Computed values

According to r²SCAN, Ca2CoSi2 (C2/m) has an electrons per atom (filled shells, Co 3d) of 8.0, a band centre from the Fermi level (filled shells, Co 3d) of -1.89 eV, an electrons per atom (filled shells, Si 3p) of 3.5 and a band centre from the Fermi level (filled shells, Si 3p) of -2.42 eV.
At the r²SCAN level, Ba3Pt8Sn (R3m) shows an electrons per atom (filled shells, Sn 5p) of 2.4 and a band centre from the Fermi level (filled shells, Sn 5p) of -3.81 eV.